DFT results

According to LDA, B2 RhMg has a volume of the unit cell (2 atoms) of 28.30 Å³ and a volume per atom of 14.15 Å³.
At the PET-OMat-S (machine-learned potential) level, Ti5VRh6 (Immm) shows a unit-cell volume (Z = 2) of 354.5 Å³ and a volume per atom of 14.77 Å³.
At the r2SCAN level, CsLiPt (P63/mmc) shows a unit cell volume of 172.4 Å³ and a number of atoms in the cell of 6.
According to LDA, PF4I (P4/nmm) has a unit cell volume of 207.3 Å³ and a number of atoms in the cell of 12.
At the SevenNet-0 (machine-learned potential) level, Zr2CTl (P63/mmc) shows a cell volume V of 151.6 Å³ and a number of atoms in the cell of 8.
At the r2SCAN level, ScTiNi4Al2 (P4/mmm) shows a unit cell volume (8 atoms) of 104.3 Å³.
According to PBE, BaSrIn4Bi4 (P-3m1) has a unit cell volume of 385.1 Å³ and a number of formula units Z of 1.
According to r2SCAN, ordered Mg0.5Hg0.5S (Pmmn) has a unit cell volume (8 atoms) of 156.8 Å³.
At the PBE level, Li6AlSi (R-3m) shows a conventional cell volume (hexagonal axes, 48 atoms) of 744.0 Å³.
According to r2SCAN, Li3BiZn2O6 (C2/m) has a unit-cell volume of 241.2 Å³ and a number of formula units Z of 2.
According to GFN1-xTB (tight binding), Ga4As3Sb (P-4m2) has a volume of the unit cell of 202.5 Å³, a number of formula units Z of 1 and a volume per atom of 25.32 Å³.
According to PET-OMat-S (machine-learned potential), Pd2Au3Cu2Si3 (P2/m) has a unit cell volume (10 atoms) of 157.9 Å³ and a volume per atom of 15.79 Å³.
According to PBEsol, Cs2GeBr6 (Fm-3m) has a unit cell volume of 1208 Å³ and a number of formula units Z of 4.
According to optB86b-vdW, alpha-TiNBr (Pmmn) has a volume of the unit cell of 109.9 Å³ and a number of formula units Z of 2.
At the r2SCAN+rVV10 level, HgPdP2O7 (C2/c) shows a unit-cell volume of 585.6 Å³ and a number of atoms in the cell of 44.
At the HSE06 level, Cd2SiS4 (I-42m) shows a unit cell volume (Z = 2) of 349.9 Å³ and a volume per atom of 24.99 Å³.
At the r2SCAN level, GdSiS3 (R-3) shows a volume of the unit cell (hexagonal axes, 30 atoms) of 758.1 Å³.
According to r2SCAN, alpha-quartz SiO2 has a cell volume of 113.7 Å³ and a number of formula units Z of 3.
According to MACE-MPA-0 (machine-learned potential), CsCuO (I4/mmm) has a unit-cell volume of 613.9 Å³ and a number of atoms in the cell of 24.
At the r2SCAN+rVV10 level, Na4CaGe2Se6 (C2) shows a unit cell volume of 645.8 Å³, a number of atoms in the cell of 26 and a volume per atom of 24.84 Å³.
According to r2SCAN, BaBi2O4 (C2/c) has a volume of the unit cell (112 atoms) of 2458 Å³ and a volume per atom of 21.95 Å³.
At the r2SCAN level, IrPb2 (Fm-3m) shows a cell volume (Z = 4) of 292.7 Å³ and a volume per atom of 24.39 Å³.
At the LDA level, BaZnGa2Ge (I-4m2) shows a unit cell volume of 209.5 Å³ and a number of atoms in the cell of 10.
At the PET-OMat-S (machine-learned potential) level, MgCoCu2B (P4/mmm) shows a volume of the unit cell (5 atoms) of 60.52 Å³.
At the PET-OMAD-S (machine-learned potential) level, Na2Cl3 (R-3c) shows a cell volume (hexagonal axes) of 721.3 Å³ and a number of atoms in the cell of 30.
According to PBEsol, RuIrO4 (Cmmm) has a unit cell volume of 124.7 Å³ and a number of formula units Z of 2.
According to r2SCAN, Lu2BiO2 (I4/mmm) has a unit-cell volume (Z = 2) of 189.9 Å³.
At the PBEsol level, KInS2 (R-3m) shows a cell volume (hexagonal axes, Z = 3) of 282.3 Å³.
According to PET-OMat-S+D3(BJ) (machine-learned potential), W2Se3Te (P3m1) has a volume of the conventional unit cell of 126.2 Å³ and a number of formula units Z of 1.
According to r2SCAN, Al3BAs4 (R3m) has a conventional cell volume (hexagonal axes) of 496.4 Å³, a number of formula units Z of 3 and a volume per atom of 20.68 Å³.
According to optB86b-vdW, InSb2Te4 (R-3m) has a unit cell volume (hexagonal axes) of 665.3 Å³ and a number of atoms in the cell of 21.
According to r2SCAN, CaAg2InS4 (I-42m) has a unit-cell volume (Z = 2) of 353.6 Å³.